First-principles data

monoclinic Hg$_{2}$CdTe$_{3}$ (mercury cadmium telluride) (Cc, no. 9) by r²SCAN+SOC (remark: The undoped crystal's own electrons and holes change the coefficient by 10 μV/K or more up to 10¹⁹ per cm³ at 300 K, up to 10¹⁹ at 600 K and up to 10²⁰ at 900 K, and the second set's often at heavier doping and lower temperature too. Those values, of which some even have their sign reversed, hang on the gap, and on giving electrons and holes the same relaxation time. r2SCAN can close a real gap. HSE06 gives these bands a gap of 0.18 eV) -> Seebeck coeff. (intrinsic, 3rd most conductive direction, 300 K) -67 μV/K, Seebeck coeff. (intrinsic, 3rd most conductive direction, 600 K) -64 μV/K, Seebeck coeff. (intrinsic, 3rd most conductive direction, 900 K) -58 μV/K
BaP8 (P-1) by r²SCAN+SOC (remark: The undoped crystal's own electrons and holes change the coefficient by 10 μV/K or more up to 10¹⁸ per cm³ at 900 K, and the second set's often at heavier doping and lower temperature too. Those values hang on the gap, and on giving electrons and holes the same relaxation time. r2SCAN usually makes a gap too narrow. HSE06 gives these bands a gap of 1.44 eV) -> intrinsic S(600 K) along the σ$_{max}$ axis 128 μV/K, intrinsic Seebeck coefficient along the second most conductive axis at 600 K -81 μV/K, Seebeck coeff. (intrinsic, 3rd most conductive direction, 600 K) -574 μV/K, Seebeck coeff. (intrinsic, 3rd most conductive direction, 900 K) -433 μV/K
ZnSc$_{2}$Se$_{4}$ spinel by r²SCAN+SOC (remark: The undoped crystal's own electrons and holes change the coefficient by 10 μV/K or more up to 10¹⁸ per cm³ at 600 K and up to 10¹⁹ at 900 K, and the second set's often at heavier doping and lower temperature too. Those values, of which some even have their sign reversed, hang on the gap, and on giving electrons and holes the same relaxation time. r2SCAN usually makes a gap too narrow. HSE06 gives these bands a gap of 0.85 eV) -> thermopower S (undoped, T = 300 K) -238 μV/K, thermopower S (undoped, T = 600 K) -117 μV/K, thermopower S (undoped, T = 900 K) -76 μV/K
rhombohedral GaGeS (R$\bar{3}$m, no. 166) by r²SCAN+SOC (remark: The undoped crystal's own electrons and holes change the coefficient by 10 μV/K or more up to 10¹⁸ per cm³ at 600 K and up to 10¹⁹ at 900 K, and the second set's often at heavier doping and lower temperature too. Those values, of which some even have their sign reversed, hang on the gap, and on giving electrons and holes the same relaxation time. r2SCAN usually makes a gap too narrow. HSE06 gives these bands a gap of 0.67 eV) -> thermopower S (undoped, T = 300 K) -88 μV/K, thermopower S (undoped, T = 600 K) -70 μV/K, thermopower S (undoped, T = 900 K) -54 μV/K
orthorhombic TlPbI$_{3}$ (thallium lead iodide) (Cmcm, no. 63) by r²SCAN+SOC -> thermopower S (undoped, T = 900 K) -611 μV/K
orthorhombic In$_{3}$AsSe$_{3}$ (Pmn2$_{1}$, no. 31) by r²SCAN+SOC (remark: The undoped crystal's own electrons and holes change the coefficient by 10 μV/K or more up to 10¹⁸ per cm³ at 600 K and up to 10¹⁹ at 900 K, and the second set's often at heavier doping and lower temperature too. Those values, of which some even have their sign reversed, hang on the gap, and on giving electrons and holes the same relaxation time. r2SCAN usually makes a gap too narrow. HSE06 gives these bands a gap of 1.01 eV) -> intrinsic a-axis thermopower at 300 K -473 μV/K, intrinsic a-axis thermopower at 600 K -208 μV/K, intrinsic a-axis thermopower at 900 K -131 μV/K, intrinsic b-axis thermopower at 300 K -951 μV/K, intrinsic b-axis thermopower at 600 K -498 μV/K, intrinsic b-axis thermopower at 900 K -351 μV/K
tr6-CaSi$_{2}$ by HSE06+SOC -> intrinsic a-axis thermopower at 300 K -17 μV/K, intrinsic a-axis thermopower at 600 K -34 μV/K, intrinsic a-axis thermopower at 900 K -47 μV/K, thermopower S (undoped, c direction, 300 K) 8 μV/K, thermopower S (undoped, c direction, 600 K) 16 μV/K, thermopower S (undoped, c direction, 900 K) 24 μV/K
trigonal Ge$_{3}$Te$_{2}$Se (P3m1, no. 156) by HSE06+SOC -> intrinsic a-axis thermopower at 300 K 237 μV/K, intrinsic a-axis thermopower at 600 K 55 μV/K, thermopower S (undoped, c direction, 600 K) -489 μV/K, thermopower S (undoped, c direction, 900 K) -326 μV/K